DFT results

crystal & space group & system & method & remark & result \\
\hline
gallium(III) phosphide (GaP) & - & zinc diffusing interstitially, q=+2 & CCSD(T) embedded in RPA+ & The region's orbitals weren't clearly set apart from the rest in both structures, so the two regions may not be alike & E_mig for diffusion in three dimensions 0.66 eV \\
rutile germanium oxide & - & germanium-vacancy-assisted migration of germanium-site aluminum, q=-5 & RPA+ on r2SCAN's orbitals & The guest and the vacancy have formal charges of one sign, so they may repel, and be kept together only by the definition; this method missed its lab check & migration barrier along [1 1̄ 0] 2.69 eV \\
cuprite dicopper oxide & - & lanthanum diffusing interstitially, q=+3 & hybrid DFT (HSE06) & The lowest form's or the saddle's largest moves, in the smaller cell and then in HSE06, add up to over 0.8 Å, so HSE06's value is less sure & barrier to long-range migration in three dimensions 0.29 eV \\
corundum aluminium oxide & - & oxygen-vacancy-assisted migration of oxygen-site carbon, q=-2 & DFT (r2SCAN) & At the highest saddle the closed shell isn't the lowest electronic state; this method missed its lab check & E_mig for diffusion in three dimensions 5.04 eV \\
ordered crystalline indium gallium zinc oxide & - & titanium diffusing interstitially, q=+4 & DFT (r2SCAN) & In r2SCAN a form with the displaced host atom further from the guest, or the host further rearranged, lies up to 0.9 eV below the lowest compact form & migration barrier along [0 1 0] 1.70 eV; upper-bound estimate of the (0 0 1) in-plane migration energy barrier 2.40 eV; upper bound on the 3D migration barrier 2.80 eV \\
ruthenium metal (Ru) & - & ruthenium-vacancy-assisted migration of ruthenium-site tantalum & DFT (r2SCAN) & - & barrier to long-range migration in three dimensions 2.40 eV; highest transition state energy for dopant hopping 1.17 eV; diffusion activation energy 5.13 eV; E_form(vacancy) 2.89 eV; solute-vacancy binding energy (positive = attractive) 0.15 eV \\
Cs10PdP4S16 & P42/mmc & Cs migration by the vacancy mechanism, charge: 1, path: the easiest & r2SCAN+rVV10 on a learned potential's paths & - & diffusion energy barrier 0.62 eV \\
4H-carborundum & - & silicon-vacancy-assisted migration of silicon-site selenium, q=+1, unpaired electrons: 1 & DFT (r2SCAN) & - & migration barrier in the (0 0 1) plane 6.00 eV; highest transition state energy for dopant hopping 5.65 eV \\
zinc(II) selenide (ZnSe) & - & chromium diffusing interstitially, q=+1, unpaired electrons: 5 & hybrid DFT (HSE06) & - & barrier to long-range migration in three dimensions 0.42 eV \\
zinc(II) oxide (ZnO) & - & iron diffusing interstitially, q=+2, unpaired electrons: 4 & DFT (r2SCAN) & - & migration barrier in the (0 0 1) plane 0.29 eV; upper bound on the 3D migration barrier 0.50 eV \\
ZnS & F-43m & O migration by the vacancy mechanism, zinc-blende, on S's site, paired with a vacancy of S, charge +2 & hybrid DFT (HSE06) & - & barrier to long-range migration in three dimensions 1.90 eV; highest transition state energy for dopant hopping 1.90 eV \\
polar orthorhombic hafnium dioxide & - & hafnium-vacancy-assisted migration of hafnium-site indium, q=-5 & RPA+ on HSE06's orbitals & The guest and the vacancy have formal charges of one sign, so they may repel, and be kept together only by the definition; The r2SCAN search in 96 sites also met a path whose top is at only about 2.2 eV; this method missed its lab check & migration barrier in the (0 1 0) plane 2.87 eV \\
Si3N4 & - & B migration by the interstitial mechanism, β-phase, charge +1 & RPA+ on HSE06's orbitals & this method missed its lab check & migration barrier along [0 0 1] 0.92 eV \\
monoclinic zirconium oxide & - & indium diffusing interstitially, q=+1 & hybrid DFT (HSE06) & this method missed its lab check & migration barrier in the (1 0 0) plane 2.07 eV \\
bulk 2H-molybdenum(IV) sulfide & - & zinc diffusing interstitially, q=+2 & DFT (r2SCAN) & this method missed its lab check & migration barrier in the (0 0 1) plane 0.49 eV \\
F6 Mg1 Rh1 & R3̄ & fluorine diffusion via vacancies, ion charge: -1, path: the easiest & HSE06 on a learned potential's paths & - & diffusion energy barrier 0.66 eV \\